First-principles data

Compound  Space group  System  Theory  Result
monoclinic Zr2Ti3Ge4  P21/c  (001) plane strained biaxially by +2.4%  PBEsol  calculated band gap Eg 0.00 eV
double perovskite Sr2LuIrO6(010) slab  -  O termination above O and Sr  r²SCAN  sphere-integrated magnetic moment of the topmost iridium atoms 0.72 μ_B
P213 CoSi(110) on I-42d ZnSiAs2(110)  -  -  r2SCAN+rVV10  minimum interfacial distance 2.21 Å; interface dipole Δ 0.578 eV
orthorhombic ordered Sn0.25Ge0.25Si0.5O2  Cmmm  -  PBEsol  enthalpy of formation -2.17 eV/atom
RbFe2P2  I4/mmm  (001) surface  r²SCAN  surface energy γ 0.38 J m⁻²
tetragonal HfRh4Zn2Al  P4/mmm  -  r²SCAN  a-axis resistivity at room temperature 8.1 μΩ·cm; ρc(300 K) 6.9 μΩ·cm
monoclinic BaLa3Cr3TiO12  P2/c  -  HSE06  maximum absolute site-projected moment within Cr spheres 2.39 μ_B
CaC4O4  I41/amd  -  r²SCAN  average on-site force constant of Ca 102 N/m; average on-site force constant of C 825 N/m; average on-site force constant of O 419 N/m
LiPbSeI  R3m  -  r2SCAN shifted to the HSE06 gap+SOC  static refractive index n(0) 2.78; ε∞ 7.72; refractive index at 589 nm 3.20; Δn(λ → ∞) 0.008; birefringence at 589 nm 0.067; threshold energy for direct absorption of 1 per micrometer 1.77 eV
monoclinic WRh2Pd4  C2/m  -  r²SCAN  unscreened Drude plasma frequency ħω_p 3.99 eV; unscreened plasma energy (minimum over polarisation directions) 3.75 eV; lowest plasmon frequency 9.12 eV; localised surface plasmon Q factor (−ε1/ε2) for 633 nm light 0.22; solar absorptance αs (opaque) 29 %; VLT (10 nm film) 10 %
CaTi2SnO6  Amm2  at 600 K  r²SCAN  κL along a in a single 100 nm grain 3.4 W/m-K; lattice thermal conductivity along the b axis within a single 100 nm grain 2.8 W/m-K; c-axis lattice thermal conductivity of a single 100 nm grain 1.8 W/m-K
Cu3PSe4  Pmn21  (100) surface, ending in CuPSe2 over Cu2Se2, from the bulk band edges  HSE06  surface electron affinity χ 4.78 eV